First-principles data

KAgBeF5 (No. 15) by r²SCAN -> density of states effective mass for electrons 9.5 mₑ, electron effective density of states (Nc) at room temperature 7.3e+20 per cm³, separation between the lowest conduction band and the next one of the same spin 4.66 eV, valence-band hole effective mass 5.6 mₑ, effective hole mass for density of states calculations 5.0 mₑ, effective density of states for holes at room temperature 2.8e+20 per cm³
Hf2ZrCoCu2Al3 (Amm2), (110) surface, 5.6 Å film by WC -> work function φ 3.58 eV
ScHfIn (I4mm) by r²SCAN -> imaginary dielectric function ε_2 (interband only) at 3 eV 17, imaginary dielectric function ε_2 (interband only) at 5 eV 7.9
Ca3SnI2 (Immm) by r2SCAN+rVV10 shifted to the HSE06 gap -> computed optical absorption onset relative to E_g 0.21 eV, lowest photon energy with direct absorption coefficient α_dir ≥ 10 μm⁻¹ 1.72 eV, α_dir(589 nm) 21 per μm, η_max of an ideal 0.5 μm thick solar cell (direct transitions only) 13.7 %